DFT results

CeScCl5 [P21/m] / r2SCAN+U shifted to the HSE06 gap / calculated onset above band gap 0.15 eV / onset of direct absorption at 10 per μm 1.04 eV / efficiency of an ideal solar cell 0.5 μm thick by direct absorption 25.0 %
C12H8Ag2N8O6 [C2/c] / r2SCAN+rVV10 shifted to the HSE06 gap / calculated onset above band gap 0.04 eV / onset of direct absorption at 10 per μm 3.21 eV / direct absorption at 589 nm 0.00 per μm / efficiency of an ideal solar cell 0.5 μm thick by direct absorption 13.2 %
Rb2AuO2 [I4/mmm] / r2SCAN+rVV10 shifted to the HSE06 gap / calculated onset above band gap 0.06 eV / efficiency of an ideal solar cell 0.5 μm thick by direct absorption 18.1 %
Cu6TeSe2 [C2/c] / r2SCAN shifted to the HSE06 gap / calculated onset above band gap 0.39 eV / onset of direct absorption at 10 per μm 1.44 eV / direct absorption at 589 nm 39 per μm / efficiency of an ideal solar cell 0.5 μm thick by direct absorption 13.2 %